We ran r²SCAN on trigonal AlB5N6 (P3m1, #156) (-2.4% (10-10) biaxial strain) and found that its lattice constant c is 12.83 Å, its density is 3.587 g/cm³, its mean distance to the nearest neighbour is 1.545 Å, its shortest distance from N to its first shell of neighbours is 1.498 Å, its longest distance from N to its first shell of neighbours is 1.624 Å and its strain normal to the (10-10) plane is 0.757 %. We ran HSE06 on tetragonal RbMg4P2As (P4/mmm, #123) (+3.6% uniaxial deformation along [100]) and found that its lattice constant c is 10.39 Å, its density is 2.565 g/cm³, its mean distance to the nearest neighbour is 2.735 Å, its shortest distance from As to its first shell of neighbours is 2.769 Å, its longest distance from As to its first shell of neighbours is 2.812 Å and its mean transverse strain is -0.478 %.